Simulation summary

| crystal | symmetry | functional | Sommerfeld constant γ [mJ/(mol K²)] |
|---|---|---|---|
| ThGeSe | I4/mmm, #139 | PBEsol with the coupling to phonons | 2.37 |